DFT results

At the mBEEF level, ScNbO4 [C2/m] (remark: doubtful: it includes the strain energy of another functional's geometry) shows a total energy with respect to the P2/c structure of -3.07 meV/atom.